First-principles data

| Formula | Symmetry | Method | Result |
|---|---|---|---|
| LaTiN$_{2}$ | P4/nmm | PBEsol+DMFT at 600 K, paramagnetic | DFT+DMFT mass enhancement factor 1.05; DMFT Sommerfeld coefficient C$_{el}$/T per formula unit 2.7 mJ/(mol K²); max. local √⟨m_z²⟩ (DMFT) 1.35 μ_B; maximum persistent local moment μ$_{loc}$ (one Cartesian component, paramagnetic DMFT) 0.08 μ_B; energy gap from paramagnetic DMFT 0.0 eV |
| Ti$_{4}$NbN$_{4}$ | I4/m | PBEsol+DMFT at 600 K, paramagnetic | DFT+DMFT mass enhancement factor 1.17; DMFT Sommerfeld coefficient C$_{el}$/T per formula unit 12.6 mJ/(mol K²); equal-time local moment from DMFT 1.671 μ_B; local magnetic moment at long times in dynamical mean-field theory 0.13 μ_B; energy gap from paramagnetic DMFT 0.0 eV |